chalcopyrite silver gallium diselenide by DFT-r2SCAN => ΔE for loss of solid elemental Se 0.78 eV per Se atom, weight loss as selenium in the first decomposition step 23.5 %